Within r²SCAN+rVV10, CsHo3Te5 (Pnma) is found to have a CBM effective mass of 0.39 m_e.
Within r²SCAN50, trigonal Zn$_{2}$Cd$_{4}$SeTe$_{5}$ (P3m1) (-1.5% (0001) biaxial strain) is found to have a calculated band-gap energy of 3.65 eV.
monoclinic RhPd$_{3}$Ge$_{4}$ (Pm) was studied in DFT-r2SCAN, where its interband contribution to ε$_{2}$ at 0.5 eV equals 48, its interband contribution to ε$_{2}$ at 0.75 eV equals 21, its interband contribution to ε$_{2}$ at 1 eV equals 21, its interband contribution to ε$_{2}$ at 1.25 eV equals 24, its interband contribution to ε$_{2}$ at 1.5 eV equals 22 and its interband contribution to ε$_{2}$ at 2 eV equals 21.
Within DFT-r2SCAN, rhombohedral Zr$_{3}$Pd$_{2}$Al$_{7}$ (R-3m) is found to have a real permittivity ε′ at 633 nm of 4.3 and an imaginary dielectric function ε$_{2}$(633 nm) of 23.
Within DFT-HSE06, substitutional zinc on the aluminum site neighboring substitutional gallium on the aluminum site in AlN is found to have a binding energy ((Ga$_\text{Al}$-Zn$_\text{Al}$)$^{+1}$ from Ga$_\text{Al}^{0}$ + Zn$_\text{Al}^{+1}$, isolated defects minus complex) of 0.02 eV, a binding energy ((Ga$_\text{Al}$-Zn$_\text{Al}$)$^{0}$ from Ga$_\text{Al}^{0}$ + Zn$_\text{Al}^{0}$, isolated defects minus complex) of 0.00 eV and a binding energy ((Ga$_\text{Al}$-Zn$_\text{Al}$)$^{-1}$ from Ga$_\text{Al}^{0}$ + Zn$_\text{Al}^{-1}$, isolated defects minus complex) of -0.02 eV.
Within DFT-r2SCAN, monoclinic CuRuCo$_{4}$Ni$_{4}$ (P2/m) is found to have an electronic density of states near the Fermi level (within about 0.4 eV) of 0.992 states/eV per atom, an electron spin polarization in an energy window around E$_{F}$ of -58.58 %, a highest Gamma-point phonon wavenumber of the calculated cell of 314.8 cm-1, a largest single-site spin moment (m$_{max}$) of 1.944 μ_B and a mixing enthalpy with respect to R-3m RuCo$_{2}$Ni$_{2}$ and R-3m CuCo$_{2}$Ni$_{2}$ of 14.12 meV per atom.
hexagonal WMoS$_{2}$Se$_{2}$ (P-6m2) was studied in r²SCAN+rVV10, where its E$_{form}$ equals -0.82 eV atom⁻¹.
tetragonal Zr$_{2}$MoRh (P4/mmm) (at the lattice parameters of Zr$_{2}$MoAg) was studied in DFT-PBEsol, where its basal-plane ρλ equals 10.84 10⁻¹⁶ Ω m² and its ρ × λ parallel to the c axis equals 12.24 10⁻¹⁶ Ω m².